Computed values

monoclinic ReLi₅O₆ in C2/m, Mg dopant on a Li site (Mg_Li), at (x, y, z) = (0, 0.32, 0), Wyckoff 4g by r²SCAN with HSE06 band edges (remark: further charges may be stable; Its formation energy is below zero at every Fermi level, so either the crystal takes up this defect in bulk, or a competing phase that would limit it isn't listed) → zero phonon line (hole capture at charge 0) 2.68 eV, relaxation energy (hole capture at charge 0) 0.87 eV, mean phonon energy (hole capture at charge 0) 82 meV, lower bound on the Huang Rhys factor (hole capture at charge 0) 10.7, classical barrier to nonradiative capture (hole capture at charge 0) 0.94 eV, emission peak if radiative (hole capture at charge 0) 1.81 eV
orthorhombic HgBaSe₂ in Pmc2₁, Eu dopant on a Hg site (Eu_Hg), Wyckoff position 2b at (0.5, 0.14, 0.51) by r²SCAN+rVV10 with HSE06 band edges → zero phonon line (electron capture at charge +1) 0.96 eV, relaxation energy (electron capture at charge +1) 0.17 eV, mean phonon energy (electron capture at charge +1) 16 meV, lower bound on the Huang Rhys factor (electron capture at charge +1) 10.6, classical barrier to nonradiative capture (electron capture at charge +1) 0.91 eV, emission peak if radiative (electron capture at charge +1) 0.79 eV
monoclinic WAlO₄ in C2/m, Cl dopant on an O site (Cl_O), 4i Wyckoff site with reduced coordinates (0.1, 0, 0.8) by r²SCAN with HSE06 band edges (remark: further charges may be stable) → zero phonon line (hole capture at charge 0) 1.52 eV, relaxation energy (hole capture at charge 0) 0.68 eV, mean phonon energy (hole capture at charge 0) 85 meV, lower bound on the Huang Rhys factor (hole capture at charge 0) 8.0, classical barrier to nonradiative capture (hole capture at charge 0) 0.26 eV, emission peak if radiative (hole capture at charge 0) 0.84 eV
InAlN2 in I-42d, Al vacancy by r²SCAN with HSE06 band edges → zero phonon line (electron capture at charge +2) 1.32 eV, relaxation energy (electron capture at charge +2) 1.07 eV, mean phonon energy (electron capture at charge +2) 46 meV, lower bound on the Huang Rhys factor (electron capture at charge +2) 23.1, classical barrier to nonradiative capture (electron capture at charge +2) 0.01 eV
rhombohedral PtZnSr₃O₆ in R3̄c, O-site vacancy (V_O) by r²SCAN with HSE06 band edges (remark: further charges may be stable) → zero phonon line (electron capture at charge +1) 3.05 eV, relaxation energy (electron capture at charge +1) 0.97 eV, mean phonon energy (electron capture at charge +1) 46 meV, lower bound on the Huang Rhys factor (electron capture at charge +1) 21.3, classical barrier to nonradiative capture (electron capture at charge +1) 1.11 eV, emission peak if radiative (electron capture at charge +1) 2.08 eV
rhombohedral InF₃ in R3̄c, F-site vacancy (V_F) by r²SCAN with HSE06 band edges → zero phonon line (hole capture at charge -1) 5.16 eV, relaxation energy (hole capture at charge -1) 1.79 eV, mean phonon energy (hole capture at charge -1) 40 meV, lower bound on the Huang Rhys factor (hole capture at charge -1) 45.4, classical barrier to nonradiative capture (hole capture at charge -1) 1.58 eV, emission peak if radiative (hole capture at charge -1) 3.37 eV
Ga3Al2P3S3 in Pmm2, Cr on Ga's site, site 2h at 0.5 0.17 0.49 by r²SCAN with HSE06 band edges → zero phonon line (hole capture at charge -1) 1.48 eV, relaxation energy (hole capture at charge -1) 0.27 eV, mean phonon energy (hole capture at charge -1) 36 meV, lower bound on the Huang Rhys factor (hole capture at charge -1) 7.4, classical barrier to nonradiative capture (hole capture at charge -1) 1.36 eV, emission peak if radiative (hole capture at charge -1) 1.21 eV
SnTe3O8 in Ia-3, Sb on Sn's site by r²SCAN with HSE06 band edges → zero phonon line (hole capture at charge -1) 3.11 eV, relaxation energy (hole capture at charge -1) 1.08 eV, mean phonon energy (hole capture at charge -1) 67 meV, lower bound on the Huang Rhys factor (hole capture at charge -1) 16.1, classical barrier to nonradiative capture (hole capture at charge -1) 0.96 eV, emission peak if radiative (hole capture at charge -1) 2.03 eV
rhombohedral ZrZnBi₂O₆ in R3, Zr-site vacancy (V_Zr) by r²SCAN with HSE06 band edges (remark: further charges may be stable) → zero phonon line (electron capture at charge 0) 2.82 eV, relaxation energy (electron capture at charge 0) 0.91 eV, mean phonon energy (electron capture at charge 0) 98 meV, classical barrier to nonradiative capture (electron capture at charge 0) 1.00 eV, emission peak if radiative (electron capture at charge 0) 1.91 eV, emission width at 300 K (electron capture at charge 0) 0.72 eV
tetragonal Sn₂TiO₄ in P4₂/mbc, In dopant on a Sn site (In_Sn) by r²SCAN with HSE06 band edges → zero phonon line (electron capture at charge 0) 1.11 eV, relaxation energy (electron capture at charge 0) 0.61 eV, mean phonon energy (electron capture at charge 0) 46 meV, lower bound on the Huang Rhys factor (electron capture at charge 0) 13.3, classical barrier to nonradiative capture (electron capture at charge 0) 0.10 eV, emission peak if radiative (electron capture at charge 0) 0.50 eV
Sr2MgTeO6 in C2/m, Mg on Te's site by r²SCAN with HSE06 band edges (remark: further charges may be stable) → zero phonon line (electron capture at charge -1) 2.66 eV, relaxation energy (electron capture at charge -1) 0.77 eV, mean phonon energy (electron capture at charge -1) 47 meV, lower bound on the Huang Rhys factor (electron capture at charge -1) 16.4, classical barrier to nonradiative capture (electron capture at charge -1) 1.16 eV, emission peak if radiative (electron capture at charge -1) 1.89 eV
LaGaOS2 in Pbcm, F on S's site, site 4d at 0.34 0.51 0.25 by r²SCAN with HSE06 band edges → zero phonon line (hole capture at charge -1) 1.87 eV, relaxation energy (hole capture at charge -1) 0.96 eV, mean phonon energy (hole capture at charge -1) 35 meV, lower bound on the Huang Rhys factor (hole capture at charge -1) 27.6, classical barrier to nonradiative capture (hole capture at charge -1) 0.22 eV, emission peak if radiative (hole capture at charge -1) 0.91 eV
majindeite (Mo₃Mg₂O₈), Mo-on-Mg antisite defect (Mo_Mg), on the 2b lattice site, (x, y, z) = (1/3, 2/3, 0.44) by r²SCAN with HSE06 band edges (remark: further charges may be stable) → zero phonon line (electron capture at charge +2) 2.01 eV, relaxation energy (electron capture at charge +2) 0.29 eV, mean phonon energy (electron capture at charge +2) 71 meV, lower bound on the Huang Rhys factor (electron capture at charge +2) 4.1, emission peak if radiative (electron capture at charge +2) 1.71 eV